Calculated properties

crystal & symmetry & theory & result \\
\hline
PdCoSi & Pm & DFT (PBEsol) & volume of the conventional unit cell (12 atoms) 146.8 Å³ \\
InTe & R3m & PET-OMAD-S+D3(BJ) (machine-learned potential) & volume of the unit cell (hexagonal axes, 12 atoms) 391.9 Å³ \\
InNaO & #111 & DFT (r2SCAN) & unit cell volume 257.1 Å³; number of formula units Z 4 \\
Ba3AlGaGeSi & #9 & DFT (PBEsol) & unit-cell volume (Z = 4) 850.2 Å³ \\
V2Mo4Al3C3 & #15 & DFT (r2SCAN) & volume of the unit cell 613.0 Å³; number of atoms in the cell 48 \\
Ti2ScN & #166 & optB88-vdW & unit cell volume (hexagonal axes) 179.4 Å³; number of formula units Z 3 \\
LuCuAuIn & F-43m & PET-OMat-S (machine-learned potential) & cell volume V (Z = 4) 305.9 Å³ \\
zircon-type scandium phosphate & - & DFT (PBEsol) & volume of the unit cell (24 atoms) 250.6 Å³ \\
SrPtAs & #194 & PET-OMat-S (machine-learned potential) & unit-cell volume 145.2 Å³; number of formula units Z 2; volume per atom 24.20 Å³ \\
K2Na2SeTe & P4mm & PBEsol+SOC & unit cell volume 187.6 Å³; number of formula units Z 1 \\
Cs2TeBrF6 & #225 & optB88-vdW & conventional cell volume 983.1 Å³; number of atoms in the cell 40 \\
Pb15Zr16VO48 & #1 & DFT (r2SCAN) & unit cell volume (80 atoms) 1164 Å³; volume per atom 14.55 Å³ \\
cubic hafnium dihydride & - & DFT (LDA) & unit-cell volume 100.3 Å³; number of atoms in the cell 12 \\
Ca2PtNiO6 & #148 & PET-OMat-S (machine-learned potential) & cell volume V (hexagonal axes) 355.4 Å³; number of formula units Z 3 \\
rock-salt SnSb & Fm-3m & DFT (r2SCAN) & cell volume (8 atoms) 231.6 Å³; volume per atom 28.95 Å³ \\
Co2Al2Si & #164 & DFT (r2SCAN) & volume of the conventional unit cell (5 atoms) 63.35 Å³ \\